DFT results

We ran MS1 on TiMo2TaSi4 [Pmm2] and found that its unit cell volume is 118.3 Å³ and its number of formula units Z is 1.
We ran PBEsol on Al4PtRu3 [Pmmm, #47] and found that its unit cell volume is 106.8 Å³ and its number of atoms in the cell is 8.
We ran r²SCAN+rVV10 on C18H32N8O6PtS4 [P-1, #2] and found that its unit-cell volume (69 atoms) is 667.9 Å³.
When SnPb7Se8 [Fm-3m, #225] is calculated with r2SCAN, the cell volume (Z = 4) is 1870 Å³.
We ran MACE-MPA-0 (machine-learned potential) on CdSnSe2 [P3m1, #156] and found that its cell volume is 403.5 Å³ and its number of formula units Z is 3.
We ran r²SCAN+U on PtNi2F6 [P42/mnm, #136] and found that its cell volume V is 222.1 Å³ and its number of atoms in the cell is 18.
When Ta2MoSi6 [C222] is calculated with PBEsol, the unit cell volume (Z = 2) is 251.1 Å³ and the volume per atom is 13.95 Å³.
We ran PBE on PdMnF6 [R-3, #148] and found that its volume of the unit cell (hexagonal axes) is 321.8 Å³, its number of formula units Z is 3 and its volume per atom is 13.41 Å³.
When CrN (chromium(III) nitride) [I4/mmm, #139] is calculated with LAK, the unit-cell volume is 37.24 Å³, the number of atoms in the cell is 4 and the volume per atom is 9.311 Å³.
When Ca4Sr4Ba [I4/mmm, #139] is calculated with PBEsol, the conventional cell volume is 852.5 Å³, the number of formula units Z is 2 and the volume per atom is 47.36 Å³.
When TiFeSr2O6 [P4/mmm, #123] is calculated with r2SCAN, the conventional cell volume (10 atoms) is 115.7 Å³.
When Ga3Au4Sb [I4/mmm, #139] is calculated with r2SCAN, the unit cell volume (16 atoms) is 324.5 Å³ and the volume per atom is 20.28 Å³.
When α-B [R-3m] is calculated with PBEsol, the unit cell volume (hexagonal axes, 36 atoms) is 257.0 Å³.
We ran r2SCAN on IrYTeS2 [Pnma, #62] and found that its unit-cell volume is 415.2 Å³ and its number of atoms in the cell is 20.
When Bi5Sn3Sc [P4/nmm, #129] is calculated with r²SCAN+rVV10, the cell volume is 2185 Å³ and the number of atoms in the cell is 72.
We ran r2SCAN on Pt2La3B2N3 [I4/mmm, #139] and found that its unit cell volume (20 atoms) is 306.2 Å³.
We ran HISS on Nb2B [R3m] and found that its volume of the unit cell (hexagonal axes, 18 atoms) is 252.7 Å³.
We ran PBE+D3(BJ) on In2Ga2Se3Te [P3m1] and found that its conventional cell volume (8 atoms) is 223.4 Å³.
We ran HSE06 on Pb3SnMo4O16 [R3, #146] and found that its conventional cell volume (hexagonal axes) is 1264 Å³, its number of atoms in the cell is 72 and its volume per atom is 17.56 Å³.
We ran r2SCAN on MnCoBaOS2 [Pmm2, #25] and found that its conventional cell volume is 252.7 Å³ and its number of atoms in the cell is 12.
When WO3 [P21/m] is calculated with r²SCAN+D4, the unit cell volume is 99.84 Å³ and the number of atoms in the cell is 8.
When Sc2S3 (discandium trisulfide) [P-3m1, #164] is calculated with r²SCAN+D3(BJ), the unit cell volume is 106.9 Å³ and the number of atoms in the cell is 5.
When Zr3VN4 [Pm-3m] is calculated with SevenNet-l3i5 (machine-learned potential), the volume of the unit cell is 93.67 Å³ and the number of atoms in the cell is 8.
When Rb2I2BrCl [Cm, #8] is calculated with CHGNet 0.3.0 (machine-learned potential) (remark: doubtful: it relaxed to a cell whose proportions differ from the given one's by over 8%), the unit cell volume is 501.8 Å³ and the number of formula units Z is 2.
When Mo2RhAg5 [Amm2] is calculated with PBEsol, the volume of the conventional unit cell is 255.0 Å³ and the number of atoms in the cell is 16.
We ran PBEsol on Th2SbO2I [P4mm, #99] and found that its unit-cell volume (6 atoms) is 128.5 Å³.
When HfAuAg [I4mm] is calculated with LAK, the cell volume is 115.7 Å³, the number of atoms in the cell is 6 and the volume per atom is 19.28 Å³.
We ran rev-vdW-DF2 on GaBNSb [P3m1, #156] and found that its volume of the unit cell (12 atoms) is 186.8 Å³.
We ran HSE06 on Mg2Sc6N [Fm-3m] and found that its cell volume is 762.8 Å³ and its number of atoms in the cell is 36.
When BiSrF5 [C2/c, #15] is calculated with HSE06, the unit cell volume (Z = 4) is 411.7 Å³ and the volume per atom is 14.70 Å³.
We ran r2SCAN on CoNa3O4 [P-1, #2] and found that its unit-cell volume is 209.9 Å³ and its number of formula units Z is 2.
When ScLu2F9 [R-3, #148] is calculated with r2SCAN, the cell volume (hexagonal axes, Z = 3) is 474.8 Å³.